{"compound": "cubic dititanium carbide", "method": "PBEsol+DMFT at 600 K with a fixed double counting, paramagnetic", "DMFT spectral gap in the paramagnetic state [eV]": 0.0, "DMFT mass enhancement": 1.14, "Sommerfeld coefficient γ per formula unit from DMFT [mJ/(mol K²)]": 3.2, "largest unscreened (instantaneous) local moment along one axis within DMFT [μ_B]": 1.57, "largest long-lived local moment along one axis in paramagnetic DMFT [μ_B]": 0.07}
{"compound": "GdV", "space_group": "#14", "method": "r2SCAN meta-GGA", "remark": "the magnetic order is undecided", "largest atom-resolved magnetic moment [μ_B]": 7.70, "magnetisation μ0M [T]": 1.69, "spin polarization ratio at the Fermi energy (absolute value) [%]": 12}
{"compound": "Ca₄Mg₄Fe₃H₂₂", "space_group": "#215", "system": "57Fe Mössbauer spectrum", "method": "r2SCAN meta-GGA", "iron isomer shift referenced to α-Fe foil [mm/s]": -0.01, "Fe quadrupole splitting [mm/s]": 0.32, "iron electric field gradient (Vzz) [×10²¹ V/m²]": 1.90, "(Vxx − Vyy)/Vzz at the Fe site": 0.00}
{"compound": "Ni₄AgGa", "space_group": "#65", "method": "optB88-vdW", "average DOS within approximately ±0.2 eV of the Fermi level [states/eV per atom]": 1.215}
{"compound": "FeTeS", "space_group": "Pmn21", "method": "r2SCAN meta-GGA", "B/G": 1.24, "longitudinal sound velocity [km s⁻¹]": 5.91, "transverse elastic wave velocity vt [km s⁻¹]": 3.68, "Debye-averaged speed of sound [km s⁻¹]": 4.06, "Debye characteristic temperature [K]": 467, "minimum lattice contribution to the thermal conductivity [W/mK]": 1.1}
{"compound": "Zn₂AlO₂N", "space_group": "#36", "system": "at 600 K", "method": "r2SCAN meta-GGA", "50% thermal conductivity accumulation frequency [1/cm]": 68, "90% thermal conductivity accumulation frequency [1/cm]": 133}
{"compound": "ZrGeSi", "space_group": "#63", "method": "r2SCAN meta-GGA", "G-modulus [GPa]": 90.4, "modulus of elasticity in tension [GPa]": 218}
{"compound": "ScMgCu₂", "space_group": "#225", "method": "r2SCAN meta-GGA", "mean Bader charge on scandium atoms [e]": 1.50, "mean Bader charge on magnesium atoms [e]": 1.54, "mean Bader charge on copper atoms [e]": -1.52}
{"compound": "Ca₂Si (dicalcium silicide)", "space_group": "#194", "method": "r2SCAN meta-GGA", "Drude plasma frequency [eV]": 1.17, "vF,rms [×10⁵ m/s]": 4.59, "bulk resistivity × electron mean free path [×10⁻¹⁶ Ω m²]": 173, "minimum plasma frequency [eV]": 1.12, "maximum Drude plasma frequency [eV]": 1.27, "ρ × λ (best axis) [×10⁻¹⁶ Ω m²]": 160}
{"compound": "MoOF₄ (molybdenum oxytetrafluoride)", "space_group": "#14", "method": "HSE06 hybrid DFT", "calculated bandgap energy [eV]": 5.57}
{"compound": "FrK4H5", "space_group": "C2/m", "method": "r²SCAN+rVV10", "rms displacement of Fr along the a axis at 298 K [Å]": 0.188, "rms displacement of Fr along the b axis at 298 K [Å]": 0.169, "u_rms of Fr along c at 298 K [Å]": 0.174, "rms displacement of K along the a axis at 298 K [Å]": 0.164, "rms displacement of K along the b axis at 298 K [Å]": 0.164, "u_rms of K along c at 298 K [Å]": 0.168}
{"compound": "KPCl₆", "space_group": "#216", "method": "r²SCAN+rVV10", "formation enthalpy [eV per atom]": -1.16}
{"compound": "CaRhIrGa₂", "space_group": "#129", "method": "r2SCAN meta-GGA", "formation enthalpy [eV per atom]": -0.72}
{"compound": "TiVRhIn", "space_group": "#216", "method": "r2SCAN meta-GGA", "first-neighbor distance r(Ti–Rh) [Å]": 2.75, "first-neighbor distance r(Ti–V) [Å]": 2.75, "first-neighbor distance r(V–In) [Å]": 2.75}
{"compound": "Cs3LaI6", "space_group": "P42/m", "method": "HSE06 hybrid DFT", "calculated bandgap energy [eV]": 4.23}
{"compound": "Cu2In2TeS3", "space_group": "C2", "system": "Te on S's site, site 4c at 0.25 0.73 0.73, in the growth that favours it most", "method": "r²SCAN with HSE06 band edges", "charge-state 0 formation energy (EF at the VB maximum) [eV]": 0.13}
{"compound": "amorphous As32Ge32Se36", "method": "r²SCAN with HSE06's shift", "remark": "a learned potential made the glass; this method failed a lab check: Tauc gap, between like materials", "calculated optical band gap Eg from the Tauc plot [eV]": 0.931}
{"compound": "NaAc(CN₂)₂", "space_group": "#97", "method": "HSE06 hybrid DFT", "calculated minimum vertical gap between the valence and conduction bands [eV]": 4.87, "calculated Eg (with SOC) [eV]": 4.59, "calculated smallest same-k valence-to-conduction gap with SOC [eV]": 4.88}
{"compound": "Na₂PbF₆ (sodium hexafluoroplumbate)", "space_group": "#136", "method": "r²SCAN shifted to the HSE06 gap", "real part of the refractive index at 589 nm with the electric field perpendicular to c": 1.46, "refractive index at 589 nm for light polarized along c": 1.48}
{"compound": "YbTi₂Al₂₀", "space_group": "#227", "method": "r2SCAN meta-GGA", "D(EF) with spin-orbit interaction [per eV per atom]": 0.37}
{"compound": "NbCoNi₂", "space_group": "#123", "method": "r2SCAN meta-GGA", "mean Bader atomic volume of niobium [Å^3]": 12.1, "mean Bader atomic volume of cobalt [Å^3]": 11.8, "mean Bader atomic volume of nickel [Å^3]": 11.8}
{"compound": "Th₅Bi₃", "space_group": "#193", "method": "r²SCAN+rVV10", "electronic density of states at the Fermi level N(EF) [per eV per atom]": 1.20}
{"compound": "Y₈Ag₂Zn", "space_group": "#12", "method": "r2SCAN meta-GGA", "G-modulus [GPa]": 24.9, "modulus of elasticity in tension [GPa]": 64.2, "Poisson coefficient": 0.29, "crystallographic density Dx [g cm⁻³]": 5.36, "bulk modulus B [GPa]": 51.6, "universal anisotropy index A^U": 0.44}
{"compound": "K₂TlInTe₄", "space_group": "#121", "method": "r²SCAN+rVV10", "electron density-of-states effective mass [m_e]": 0.25, "electron effective density of states (Nc) at 300 K [cm⁻³]": 3.2e+18, "spacing of the two lowest CBs [eV]": 2.17, "mh* [m_e]": 0.70, "density of states effective mass of holes [m_e]": 1.9, "effective valence band density of states (300 K) [cm⁻³]": 6.7e+19}
{"compound": "Ca₁₁Fe₂N₁₀", "space_group": "#8", "system": "at 300 K", "method": "r2SCAN meta-GGA", "50% thermal conductivity accumulation frequency at 100 nm grain size [1/cm]": 71, "90% thermal conductivity accumulation frequency at 100 nm grain size [1/cm]": 210}
{"compound": "NaLi2Sb", "space_group": "Amm2", "method": "SevenNet-0 (machine-learned potential)", "average volume per atom [Å³/atom]": 29.9}
{"compound": "LaAuIn₅", "space_group": "#123", "method": "SG4", "average DOS within approximately ±0.4 eV of the Fermi level [states/eV per atom]": 0.454}
{"compound": "LaCoNiAs₂", "space_group": "#119", "method": "SevenNet-0 (machine-learned potential)", "average volume per atom [Å³/atom]": 17.3}
{"compound": "Sc₂Zr₂Zn", "space_group": "#139", "method": "r2SCAN meta-GGA", "Drude plasma frequency [eV]": 3.04, "vF,rms [×10⁵ m/s]": 2.72, "bulk resistivity × electron mean free path [×10⁻¹⁶ Ω m²]": 15.6, "minimum plasma frequency [eV]": 1.85, "maximum Drude plasma frequency [eV]": 3.49, "ρ × λ (best axis) [×10⁻¹⁶ Ω m²]": 12.1}
{"compound": "CaMgAg₄Ga₂", "space_group": "#166", "method": "r2SCAN meta-GGA", "mean Bader charge on calcium atoms [e]": 1.39, "mean Bader charge on magnesium atoms [e]": 1.59, "mean Bader charge on silver atoms [e]": -0.69, "mean Bader charge on gallium atoms [e]": -0.10}
{"compound": "Sb2OSe2", "space_group": "C2/m", "system": "holes", "method": "r²SCAN + spin-orbit coupling", "remark": "The undoped crystal's own electrons and holes change the coefficient by 10 μV/K or more up to 10¹⁹ per cm³ at 900 K, and the second set's often at heavier doping and lower temperature too. Those values, of which some even have their sign reversed, hang on the gap, and on giving electrons and holes the same relaxation time. r2SCAN usually makes a gap too narrow. HSE06 gives these bands a gap of 1.35 eV", "maximum power factor per unit relaxation time (PF/τ) at 300 K [×10¹⁰ W/(m K² s)]": 24, "maximum power factor per unit relaxation time (PF/τ) at 600 K [×10¹⁰ W/(m K² s)]": 31, "maximum power factor per unit relaxation time (PF/τ) at 900 K [×10¹⁰ W/(m K² s)]": 35}
{"compound": "TiFeIr₂", "space_group": "#123", "method": "r2SCAN meta-GGA", "electronic density of states at the Fermi level N(EF) [per eV per atom]": 0.69}